DFT results

ZrNbSi in Pnma, orthorhombic
functional: r2SCAN
electrical resistivity of a square nanowire 8 nm wide at 300 K (r2SCAN, with any SOC correction): 38.9 uOhm cm
electron transport relaxation time τ$_{tr}$ at 300 K (Drude model, r2SCAN, incl. any SOC correction): 14.0 fs
resistivity due to phonon scattering at 77 K, calculated with Ziman's formula: 4.24 uOhm cm
unscreened plasma frequency (r2SCAN, spin-orbit corrected where applicable): 3.03 eV
phonon-limited TCR at 300 K (r2SCAN, including any SOC correction): 0.388 % per K
resistivity along the most resistive direction divided by that along the least resistive (r²SCAN, any spin-orbit correction included): 2.24

Sc$_2$MgGe$_2$ in P4/mbm, tetragonal
functional: r2SCAN
electrical resistivity of a square nanowire 8 nm wide at 300 K (r2SCAN, with any SOC correction): 37.1 uOhm cm
electron transport relaxation time τ$_{tr}$ at 300 K (Drude model, r2SCAN, incl. any SOC correction): 21.4 fs
resistivity due to phonon scattering at 77 K, calculated with Ziman's formula: 3.62 uOhm cm
unscreened plasma frequency (r2SCAN, spin-orbit corrected where applicable): 2.75 eV
phonon-limited TCR at 300 K (r2SCAN, including any SOC correction): 0.378 % per K
resistivity along the most resistive direction divided by that along the least resistive (r²SCAN, any spin-orbit correction included): 1.66

CoNiBe$_2$ in P4/mmm, tetragonal, spin-orbit: if heavy
functional: r2SCAN
electrical resistivity of a square nanowire 8 nm wide at 300 K (r2SCAN, with any SOC correction): 15.1 uOhm cm

Tc4Al3 in I4/mmm
functional: r2SCAN
electrical resistivity of a square nanowire 8 nm wide at 300 K (r2SCAN, with any SOC correction): 30.7 uOhm cm
electron transport relaxation time τ$_{tr}$ at 300 K (Drude model, r2SCAN, incl. any SOC correction): 20.0 fs
electrical resistivity due to phonon scattering at 77 K in the Ziman approximation, using r2SCAN with any correction for spin-orbit interaction: 2.49 uOhm cm
plasma energy ħω_p (r2SCAN): 3.26 eV
phonon-limited TCR at 300 K (r2SCAN, including any SOC correction): 0.390 % per K
resistivity along the most resistive direction divided by that along the least resistive (r²SCAN, any spin-orbit correction included): 5.20

ZrN in P6$_3$/mmc, hexagonal, spin-orbit: if heavy
functional: r2SCAN
electrical resistivity of a square nanowire 8 nm wide at 300 K (r2SCAN, with any SOC correction): 35.6 uOhm cm

La2InGe2 in P4/mbm
functional: r2SCAN
electrical resistivity of a square nanowire 8 nm wide at 300 K (r2SCAN, with any SOC correction): 49.3 uOhm cm
electron transport relaxation time τ$_{tr}$ at 300 K (Drude model, r2SCAN, incl. any SOC correction): 7.8 fs
electrical resistivity due to phonon scattering at 77 K in the Ziman approximation, using r2SCAN with any correction for spin-orbit interaction: 12.52 uOhm cm
unscreened plasma frequency (r2SCAN, spin-orbit corrected where applicable): 3.17 eV
relative temperature coefficient of the electron-phonon resistivity, d(ln ρ)/dT, at 300 K: 0.347 % per K
resistivity along the most resistive direction divided by that along the least resistive (r²SCAN, any spin-orbit correction included): 2.44

TiNbB$_2$ in Amm2, orthorhombic
functional: r2SCAN
electrical resistivity of a square nanowire 8 nm wide at 300 K (r2SCAN, with any SOC correction): 13.4 uOhm cm
electron transport relaxation time τ$_{tr}$ at 300 K (Drude model, r2SCAN, incl. any SOC correction): 15.9 fs
electrical resistivity due to phonon scattering at 77 K in the Ziman approximation, using r2SCAN with any correction for spin-orbit interaction: 0.68 uOhm cm
unscreened plasma frequency (r2SCAN, spin-orbit corrected where applicable): 4.77 eV
relative temperature coefficient of the electron-phonon resistivity, d(ln ρ)/dT, at 300 K: 0.483 % per K
resistivity along the most resistive direction divided by that along the least resistive (r²SCAN, any spin-orbit correction included): 3.31